- MgCd<sub>2</sub>Te<sub>3</sub> (P3m1): PBEsol+D3 cell volume 199.5 Å³, number of atoms in the cell 6